Computed values

[PBEsol] Mg3ZnSe4 [Pm-3m]: conventional cell volume = 158.1 Å³, number of atoms in the cell = 8
[r2SCAN] TaMg [P4/nmm, #129]: conventional cell volume = 240.6 Å³, number of formula units Z = 6
[r2SCAN+rVV10] MgP₈Te [P2₁/m, #11]: conventional cell volume = 1390 Å³, number of formula units Z = 6, volume per atom = 23.16 Å³
[PBEsol] TlAgSe [Pnma, #62]: conventional cell volume = 280.7 Å³, number of atoms in the cell = 12, volume per atom = 23.39 Å³
[PBE] Pb3Zr2O7 [I4/mmm]: conventional cell volume = 371.7 Å³, number of atoms in the cell = 24, volume per atom = 15.49 Å³
[r2SCAN] ScYBN₃ [Pm, #6]: conventional cell volume = 154.7 Å³, number of atoms in the cell = 12
[r2SCAN] TiGeO₄ [I4₁/amd, #141]: conventional cell volume (Z = 4) = 252.3 Å³, volume per atom = 10.51 Å³
[PET-OMAD-S (machine-learned potential)] SnHgNAs [R3m, #160]: conventional cell volume (hexagonal axes, 12 atoms) = 254.4 Å³
[PBEsol] In₂Ag [C2/m, #12]: conventional cell volume = 129.7 Å³, number of formula units Z = 2, volume per atom = 21.61 Å³
[HSE06+D3(BJ)] Sn₂S₃Se [Pmn2₁, #31]: conventional cell volume = 271.0 Å³, number of formula units Z = 2
[MACE-MPA-0 (machine-learned potential)] W₄GeC₃ [P4̄3m, #215]: conventional cell volume = 123.9 Å³, number of formula units Z = 1, volume per atom = 15.49 Å³
[PBEsol] spinel Al₂CdS₄ [Fd3̄m, #227]: conventional cell volume (56 atoms) = 1078 Å³
[vdW-DF2] TaBaAs₂ [P6₃/mmc, #194]: conventional cell volume = 215.8 Å³, number of atoms in the cell = 8, volume per atom = 26.97 Å³
[PBE+D3(BJ)] NbPI [P6̄m2, #187]: conventional cell volume (Z = 2) = 128.8 Å³, volume per atom = 21.46 Å³
[r2SCAN+rVV10] Ga₃InS₆ [Pc, #7]: conventional cell volume = 453.4 Å³, number of formula units Z = 2
[r2SCAN+rVV10] NaCsSe₃ [Cmc2₁, #36]: conventional cell volume (Z = 4) = 621.6 Å³